{"compound": "BiCl", "space_group": "C2/m", "method": "r2SCAN+rVV10", "unit cell volume [Å³]": 498.7, "number of atoms in the cell": 16, "volume per atom [Å³]": 31.17}
{"compound": "Ti2TaNb3Mo10", "space_group": "Pmmm", "method": "DFT-PBEsol", "unit cell volume [Å³]": 252.4, "number of atoms in the cell": 16, "volume per atom [Å³]": 15.78}
{"compound": "PrIrCl", "space_group": "P3̄m1, No. 164", "method": "r2SCAN+D4", "unit cell volume [Å³]": 159.8, "number of atoms in the cell": 6}
{"compound": "MgIn₂Se₄", "space_group": "I4̄2m, No. 121", "method": "DFT (LDA)", "unit cell volume [Å³]": 376.3, "number of atoms in the cell": 14}
{"compound": "Pb₄SnSe₂Te₃", "space_group": "R3m, No. 160", "method": "DFT-PBEsol", "unit cell volume (hexagonal axes, Z = 3) [Å³]": 926.2}
{"compound": "CoNiSi", "space_group": "Pnma", "method": "DFT-r2SCAN", "unit cell volume (Z = 4) [Å³]": 127.6}
{"compound": "Sn₂PbCdSe₄", "space_group": "Cmmm, No. 65", "method": "DFT-r2SCAN", "unit cell volume [Å³]": 426.6, "number of formula units Z": 2}
{"compound": "GeSi₂", "space_group": "Imm2, No. 44", "method": "DFT (LDA)", "unit cell volume (Z = 4) [Å³]": 242.8}